Computed values

MgAu4Ga in Cmmm was studied in DFT (r2SCAN), where its density of electronic states at ε_F equals 0.27 per eV per atom. Within r²SCAN+rVV10, Sb3O2S3 in I4/mmm is found to have a density of electronic states at ε_F of 0.014 per eV per atom. Within DFT (r2SCAN), BaRhGa3 in Imma is found to have a density of electronic states at ε_F of 0.33 per eV per atom. YScMgAl in F-43m was studied in DFT (r2SCAN), where its density of electronic states at ε_F equals 0.59 per eV per atom. Mg5Ag4Al in P4/mmm was studied in DFT (r2SCAN), where its density of electronic states at ε_F equals 0.32 per eV per atom. Y2TaRh4Ge3 in P-4m2 was studied in DFT (r2SCAN), where its density of electronic states at ε_F equals 0.51 per eV per atom. Within DFT (r2SCAN), BaCaPdSi3 in Fmmm is found to have a density of electronic states at ε_F of 0.45 per eV per atom. Within DFT (r2SCAN), ZrNiGa5 in P4/mmm is found to have a density of electronic states at ε_F of 0.34 per eV per atom. Within DFT (r2SCAN), Ag4Au5Sn in P4/mmm is found to have a density of electronic states at ε_F of 0.28 per eV per atom. Ba8Sr2Zn in Immm was studied in DFT (r2SCAN), where its density of electronic states at ε_F equals 0.80 per eV per atom. Within DFT (r2SCAN), Y3RhGa3 in C2/m is found to have a density of electronic states at ε_F of 0.45 per eV per atom. SrMg11Pd in C2/m was studied in DFT (r2SCAN), where its density of electronic states at ε_F equals 0.54 per eV per atom. Zr4NiP in P4/mcc was studied in DFT (r2SCAN), where its density of electronic states at ε_F equals 0.84 per eV per atom. Pd2Pt2Au3 in C2/m was studied in DFT (r2SCAN), where its density of electronic states at ε_F equals 0.92 per eV per atom. K2TlCeS4 in P2/m was studied in r²SCAN+rVV10, where its density of electronic states at ε_F equals 0.75 per eV per atom. Within DFT (r2SCAN), CaRhAg in Imma is found to have a density of electronic states at ε_F of 0.73 per eV per atom.